{"compound": "β-hafnium molybdate", "space_group": "C2/c, #15", "system": "Nb substituting for Mo", "method": "DD-RSH-CAM", "double donor level (+/2+) above E_v [eV]": 1.98, "double donor level (+/2+) below E_c [eV]": 3.57, "transition level (-/+) above E_v [eV]": 2.36, "transition level (-/+) below E_c [eV]": 3.19}
{"compound": "lithium hafnate (Li2HfO3)", "space_group": "C2/c, #15", "system": "O monovacancy, on the 8f position with (x, y, z) = (0.23, 0.42, 0.51)", "method": "r2SCAN with HSE06 band edges", "double donor level (+/2+) above E_v [eV]": 3.69, "double donor level (+/2+) below E_c [eV]": 2.32, "donor level (0/+) above E_v [eV]": 4.57, "donor level (0/+) below E_c [eV]": 1.45, "acceptor level (-/0) above E_v [eV]": 5.88}
{"compound": "BaP4Te2", "space_group": "Pnma, #62", "system": "O substituting for P, on the 4c site with fractional coordinates (0.1, 0.25, 0.67)", "method": "r2SCAN+rVV10 with HSE06 band edges", "remark": "further charges may be stable", "transition level (-/+) above E_v [eV]": 0.71, "transition level (-/+) below E_c [eV]": 1.00}
{"compound": "Zn4Se3S", "space_group": "P-43m, #215", "system": "F substituting for S", "method": "DD-RSH-CAM", "transition level (-/+) above E_v [eV]": 2.57, "transition level (-/+) below E_c [eV]": 0.67}
{"compound": "VBa2N3", "space_group": "Cmce, #64", "system": "vanadium self-interstitial", "method": "r2SCAN with HSE06 band edges", "remark": "further charges may be stable", "transition level (3+/5+) above E_v [eV]": 0.88, "transition level (3+/5+) below E_c [eV]": 1.52, "triple donor level (2+/3+) above E_v [eV]": 1.23, "triple donor level (2+/3+) below E_c [eV]": 1.17}
{"compound": "LiGaSi2O6", "space_group": "C2/c", "system": "F on O's site, site 8f at 0.13 0.26 0.67", "method": "r2SCAN with HSE06 band edges", "remark": "The perfect crystal gains by a distortion that a defect or a carrier set off in another calculation, so it is probably unstable at 0 K, and these numbers are for the undistorted form", "donor level (0/+) above E_v [eV]": 5.15, "donor level (0/+) below E_c [eV]": 1.36}
{"compound": "monoclinic hafnium oxide", "system": "Sn substituting for Hf complexed with a Cu interstitial", "method": "r2SCAN meta-GGA", "remark": "some electrons of Sn_Hf–Cu_i(-3) may be the host's own; the host may rearrange around Sn_Hf–Cu_i(-3)", "transition level (3-/-) above E_v [eV]": 4.37}
{"compound": "pyrite-type RuS2", "space_group": "Pa-3", "system": "N on S's site", "method": "r2SCAN with HSE06 band edges", "donor level (0/+) above E_v [eV]": 0.74, "donor level (0/+) below E_c [eV]": 1.00, "acceptor level (-/0) above E_v [eV]": 0.96, "acceptor level (-/0) below E_c [eV]": 0.78}
{"compound": "non-crystalline O-In-Ga-Zn (14.3 at.% In, 14.3 at.% Ga and 14.3 at.% Zn, balance O)", "system": "Ta substituting for In, mean across sites", "method": "HSE06 hybrid DFT", "remark": "this method failed its lab check; a learned potential made the glass; often metastable; the carrier often lies away from the defect", "transition level (0/2+) above E_v [eV]": 2.98, "transition level (0/2+) below E_c [eV]": -0.29}
{"compound": "disilicon dinitride oxide (Si2N2O)", "space_group": "Cmc2_1, #36", "system": "N monovacancy", "method": "r2SCAN meta-GGA", "remark": "v_N(0) can rearrange into a lower defect; v_N can rearrange into a lower defect", "donor level (0/+) above E_v [eV]": 2.32, "acceptor level (-/0) above E_v [eV]": 3.03}
{"compound": "BiAgCa2S4", "space_group": "Fmm2, #42", "system": "Sn substituting for Bi", "method": "HSE06 hybrid DFT", "remark": "further charges may be stable", "transition level (-/+) above E_v [eV]": 0.63, "transition level (-/+) below E_c [eV]": 0.67}
{"compound": "amorphous Ta2O5", "system": "Bi on Ta's site, mean over sites", "method": "r2SCAN meta-GGA", "remark": "the same calculation in HSE06 failed its lab check; a learned potential made the glass", "donor level (0/+) above E_v [eV]": 0.79, "acceptor level (-/0) above E_v [eV]": 1.32, "double acceptor level (2-/-) above E_v [eV]": 0.68, "triple acceptor level (3-/2-) above E_v [eV]": 3.98, "transition level (-/+) above E_v [eV]": 1.05, "transition level (2-/0) above E_v [eV]": 1.00}
{"compound": "kawazulite (Bi2Te2Se)", "system": "F substituting for Se", "method": "r2SCAN+rVV10 with HSE06 band edges", "remark": "further charges may be stable", "donor level (0/+) above E_v [eV]": 0.70, "donor level (0/+) below E_c [eV]": 0.00}
{"compound": "TaCsB2O6", "space_group": "Pmn2_1, #31", "system": "Si substituting for B", "method": "r2SCAN with HSE06 band edges", "donor level (0/+) above E_v [eV]": 3.20, "donor level (0/+) below E_c [eV]": 1.74, "acceptor level (-/0) above E_v [eV]": 3.35, "acceptor level (-/0) below E_c [eV]": 1.59}
{"compound": "non-crystalline O-La-Hf (18.2 at.% La and 18.2 at.% Hf, balance O)", "system": "N interstitial, mean across sites", "method": "r2SCAN meta-GGA", "remark": "the same calculation in HSE06 failed its lab check; a learned potential made the glass", "transition level (3-/0) above E_v [eV]": 1.91}
{"compound": "HfW2O8", "space_group": "P213", "system": "Cl on O's site, site 4a at 0.48 0.48 0.48", "method": "HSE06 hybrid DFT", "donor level (0/+) above E_v [eV]": 3.79, "donor level (0/+) below E_c [eV]": 1.65}
{"compound": "zinc-blende InAs", "space_group": "F-43m", "system": "Br on As's site", "method": "DD-RSH-CAM", "double donor level (+/2+) above E_v [eV]": 0.46, "double donor level (+/2+) below E_c [eV]": 0.01, "donor level (0/+) above E_v [eV]": 0.47, "donor level (0/+) below E_c [eV]": 0.00}
{"compound": "Zn2GeSiN4", "space_group": "I-4", "system": "C on N's site", "method": "r2SCAN with HSE06 band edges", "triple donor level (2+/3+) above E_v [eV]": 0.11, "triple donor level (2+/3+) below E_c [eV]": 3.89, "double donor level (+/2+) above E_v [eV]": 0.41, "double donor level (+/2+) below E_c [eV]": 3.59, "donor level (0/+) above E_v [eV]": 0.50, "donor level (0/+) below E_c [eV]": 3.50}
{"compound": "CdMgSe2", "space_group": "P3m1, #156", "system": "N substituting for Se, Wyckoff site 1b, x = 1/3, y = 2/3, z = 0.11", "method": "HSE06 hybrid DFT", "triple donor level (2+/3+) above E_v [eV]": 0.18, "triple donor level (2+/3+) below E_c [eV]": 2.18, "acceptor level (-/0) above E_v [eV]": 0.48, "acceptor level (-/0) below E_c [eV]": 1.88}
{"compound": "ZnMgSe2", "space_group": "Pmn2_1, #31", "system": "H interstitial", "method": "DD-RSH-CAM", "transition level (-/+) above E_v [eV]": 2.22, "transition level (-/+) below E_c [eV]": 1.55}
{"compound": "m-zirconia", "system": "oxygen–zirconium divacancy", "method": "HSE06 hybrid DFT", "triple acceptor level (3-/2-) above E_v [eV]": 4.96}
{"compound": "berndtite (tin disulfide)", "space_group": "P-3m1, #164", "system": "N substituting for S", "method": "r2SCAN+rVV10 with HSE06 band edges", "remark": "further charges may be stable", "transition level (0/3+) above E_v [eV]": 0.79, "transition level (0/3+) below E_c [eV]": 1.53, "acceptor level (-/0) above E_v [eV]": 1.27, "acceptor level (-/0) below E_c [eV]": 1.05}
{"compound": "GaCuOS", "space_group": "P2_1/c, #14", "system": "O monovacancy", "method": "DD-RSH-CAM", "acceptor level (-/0) above E_v [eV]": 1.91, "acceptor level (-/0) below E_c [eV]": 0.20}
{"compound": "InAgGeTe4", "space_group": "I-4, #82", "system": "Sr substituting for Ag", "method": "r2SCAN+rVV10 with HSE06 band edges", "remark": "further charges may be stable", "donor level (0/+) above E_v [eV]": 1.31, "donor level (0/+) below E_c [eV]": 0.04}
{"compound": "Ca5SrO6", "space_group": "C2/m, #12", "system": "Li substituting for Ca, 4h site at (0, 0.17, 0.5)", "method": "r2SCAN with HSE06 band edges", "remark": "further charges may be stable", "acceptor level (-/0) above E_v [eV]": 0.93, "acceptor level (-/0) below E_c [eV]": 4.27}
{"compound": "diamond (carbon)", "system": "substitutional Be atom complexed with a substitutional S atom", "method": "r2SCAN meta-GGA", "acceptor level (-/0) above E_v [eV]": 4.35}
{"compound": "RuC4O4", "space_group": "Ibam", "system": "N on O's site, site 8j at 0.09 0.4 0", "method": "r2SCAN+rVV10 with HSE06 band edges", "remark": "further charges may be stable", "acceptor level (-/0) above E_v [eV]": 1.00, "acceptor level (-/0) below E_c [eV]": 2.11}
{"compound": "barium trimolybdate (BaMo3O10)", "space_group": "P2_1/c, #14", "system": "Mn substituting for Mo, site multiplicity 4, Wyckoff letter e, coordinates 0.35 0.63 0.41", "method": "r2SCAN with HSE06 band edges", "remark": "further charges may be stable", "donor level (0/+) above E_v [eV]": 1.78, "donor level (0/+) below E_c [eV]": 1.98, "acceptor level (-/0) above E_v [eV]": 2.68, "acceptor level (-/0) below E_c [eV]": 1.08, "double acceptor level (2-/-) above E_v [eV]": 2.87, "double acceptor level (2-/-) below E_c [eV]": 0.89}
{"compound": "MgAg2SiSe3S", "space_group": "Cm, #8", "system": "Se monovacancy, Wyckoff site 2a, x = 0.66, y = 0, z = 0.25", "method": "DD-RSH-CAM", "transition level (0/2+) above E_v [eV]": 0.90, "transition level (0/2+) below E_c [eV]": 1.53, "acceptor level (-/0) above E_v [eV]": 1.93, "acceptor level (-/0) below E_c [eV]": 0.50, "double acceptor level (2-/-) above E_v [eV]": 2.29, "double acceptor level (2-/-) below E_c [eV]": 0.14}
{"compound": "MoMg3N4", "space_group": "Pmn2_1, #31", "system": "H interstitial", "method": "DD-RSH-CAM", "donor level (0/+) above E_v [eV]": 3.48, "donor level (0/+) below E_c [eV]": 1.63, "acceptor level (-/0) above E_v [eV]": 3.64, "acceptor level (-/0) below E_c [eV]": 1.47}
{"compound": "CuLiCO3", "space_group": "P2_1/c, #14", "system": "Cu on the Li site", "method": "r2SCAN with HSE06 band edges", "donor level (0/+) above E_v [eV]": 1.11, "donor level (0/+) below E_c [eV]": 2.45, "transition level (2-/0) above E_v [eV]": 2.50, "transition level (2-/0) below E_c [eV]": 1.06}
{"compound": "lanthanum zirconate (La2Zr2O7)", "space_group": "Fd-3m, #227", "system": "O monovacancy, on the 48f position with (x, y, z) = (0.42, 0.12, 0.12)", "method": "DD-RSH-CAM", "remark": "further charges may be stable", "double donor level (+/2+) above E_v [eV]": 4.52, "double donor level (+/2+) below E_c [eV]": 2.20, "donor level (0/+) above E_v [eV]": 5.23, "donor level (0/+) below E_c [eV]": 1.50, "acceptor level (-/0) above E_v [eV]": 5.54, "acceptor level (-/0) below E_c [eV]": 1.18}